According to r²SCAN, K₂BaCeF₈ in I4̄m2 has a gap to the next-higher conduction band of 0.00 eV, a hole effective mass of 11 m_0, a hole DOS effective mass of 12 m_0, a VB effective density of states at 300 K of 1e+21 cm⁻³ and an E(VB) − E(VB−1) of 0.02 eV.